DFT results

In₂MgCu₂S₅ in Cm; r2SCAN+rVV10; bulk modulus B_0: 73 GPa
monoclinic ZrO2 in P21/c, Si on Zr's site next to Y on Zr's site; HSE (remark: some electrons of Si_Zr–Y_Zr(-3) may be the host's own; some electrons of Si_Zr(-2) may be the host's own); binding energy of the complex ((Si_Zr-Y_Zr) (q = -3) formed from Si_Zr (q = -2) + Y_Zr (q = -1), positive = bound): -0.13 eV
Mn₂TiCrTa₂ in C2/m, lattice fixed to that of Ta₂CrMn₂Co; PET-OMat-S (machine-learned potential); lowest Γ-point phonon frequency excluding acoustic modes (imaginary reported as negative): 156.6 cm^-1
InMnLiBr₄ in P2₁/m; r2SCAN+U+rVV10; energy above the hull (EAH): 83 meV atom⁻¹; ρ: 4.04 g cm⁻³
CuHf₄Ge₄ in C2/m; r²SCAN; lightness (L*): 75; color coordinate a*: -1; CIE b*: 2; C* (CIELAB color): 2
LaRuRhGa2 in I-4m2; r²SCAN; median phonon energy weighted by contribution to the resistivity at 77 K: 10 meV
ZnH₂CdO₂Cl₂ in P3m1; r2SCAN+D4; volume per atom: 14 Å3/atom
BaCuGa in P213; r²SCAN (remark: metallic, and in good metals electrons carry most of the heat); Pugh's ductility index (B/G): 2.30; longitudinal sound velocity: 3.51 km/s; transverse speed of sound: 1.84 km/s; Debye-averaged speed of sound: 2.06 km/s; Θ_D: 208 K; minimum phonon thermal conductivity: 0.46 W/(m K)
BiAg₂SbSe₄ in Imma; r2SCAN shifted to the HSE06 gap; n(0): 4.41; high-frequency relative permittivity: 19.5; 589 nm refractive index: 6.03; birefringence in the long-wavelength limit: 0.080; optical birefringence at 589 nm: 0.246; optical absorption edge at 1 μm⁻¹ (direct transitions only): 1.50 eV
Hf2FeN2 in I4/mmm; HSE; max. atomic spin moment m_s: 2.028 Bohr magnetons
FeRaO₂Br in Cmcm; r2SCAN+U; volume per atom: 23 Å3/atom
FeAsO2Cl in P21/m; r2SCAN+U; 3d-projected electron count per Fe site in the occupied bands: 6.2; occupied Fe 3d band center relative to the valence band maximum: -3.88 eV; 4s-projected electron count per As site in the occupied bands: 1.5; occupied As 4s band center relative to the valence band maximum: -7.91 eV; 4p-projected electron count per As site in the occupied bands: 1.7; occupied As 4p band center relative to the valence band maximum: -4.71 eV
a-(SiO₂)₀.₆₈₄(Al₂O₃)₀.₁₈₄(P₂O₅)₀.₁₃₂; r2SCAN+rVV10 (remark: a learned potential made the glass); mass density: 2.32 g cm⁻³
NiCaRb₂F₆ in Fm3̄m; r2SCAN+U; mean Bader charge on rubidium atoms: 0.90 e; mean Bader charge on calcium atoms: 1.66 e; mean Bader charge on nickel atoms: 1.49 e; mean Bader charge on fluorine atoms: -0.83 e
InPd₆Y₁₂ in Im3̄; r²SCAN; Y 4d PDOS at E_F (states/eV/Y atom): 0.99; Pd 4d PDOS at E_F (states/eV/Pd atom): 0.069; In 5s PDOS at E_F (states/eV/In atom): 0.003; In 5p PDOS at E_F (states/eV/In atom): 0.22
MoCaO₄ in I4₁/amd, at a temperature of 300 K; r²SCAN; intragrain lattice thermal conductivity along a for a grain size of 100 nm: 2.5 W/(m K); lattice thermal conductivity along the b axis within a single 100 nm grain: 2.5 W/(m K); lattice contribution to the thermal conductivity along c within one grain of size 100 nm: 1.9 W/(m K)
C10H12Cl2O4 in P21/c; r2SCAN+rVV10; c-axis hole mass m_h,c: 9.5 m0; b-axis hole effective mass: 9.8 m0
NbAlPb₂O₆ in I4/m; GGA-PBEsol; formation enthalpy: -2.2 eV atom⁻¹
V3Ga in P63/mmc, on the lattice of V3Sn; DFT-LDA; total magnetic moment per atom: 0.0 μB per atom
MgAl2SiN4 in I-42m, temperature: 300; HSE; lattice contribution to the thermal conductivity at 300 K, maximum over all directions (Boltzmann transport, HSE06): 124.16 W/(m K); Tr(κ_L)/3 of the isotope-pure crystal at 300 K from the phonon Boltzmann equation with HSE06: 129.34 W/(m K); fractional four-phonon scattering rate Γ_4/Γ_tot of heat-carrying phonons at 300 K from the HSE06 Boltzmann transport equation (BTE): 1.8 %; phonon mean free path at 50% cumulative lattice thermal conductivity at 300 K (BTE, HSE06): 169.5 nm; lattice thermal conductivity along the a axis at 300 K from the Boltzmann transport equation with HSE06: 124.16 W/(m K); κ_lat along the b axis at 300 K from the phonon Boltzmann equation in HSE06: 124.16 W/(m K)
Sr₆YFeB₆O₁₈ in R3̄; r2SCAN+U; V_zz(Fe): 1.18 ×10²¹ V/m²; η_Q(Fe): 0.00; V_zz(B): 2.67 ×10²¹ V/m²; η_Q(B): 0.20; magnitude of C_Q(B): 2.62 MHz; highest NQR transition frequency for B: 1.32 MHz
AlCuNi₂ in Cmmm; r²SCAN; absorptive part of the interband relative permittivity at 3 eV: 9.6; absorptive part of the interband relative permittivity at 5 eV: 10
Ta2Rh5Ga in Pbam; r²SCAN; Ta 5d PDOS at E_F (states/eV/Ta atom): 0.15; Rh 4d PDOS at E_F (states/eV/Rh atom): 0.10; Ga 4s PDOS at E_F (states/eV/Ga atom): 0.018; Ga 4p PDOS at E_F (states/eV/Ga atom): 0.073
SrAg2MnV2O8 in C2/c, (110) surface, ending in O (out of AgVO2) over O, AgO, V, AgVO (out of AgVO2) and O, from the bulk band edges; HSE; VBM depth below vacuum: 7.2 eV